According to r2SCAN, matlockite-type lead fluorobromide has an energy separation between the two highest valence bands of 0.52 eV. According to r2SCAN+rVV10, TaS2 (tantalum disulfide) in R-3m has an interband part of Im ε(ω) at a photon energy of 3 eV of 3.0 and an interband part of Im ε(ω) at a photon energy of 5 eV of 5.3.